First-principles data

* Ga<sub>4</sub>GeSb<sub>2</sub>Se (space group I-42m): DFT-r2SCAN calculated Kane energy of the transition across the least direct gap 7.84 eV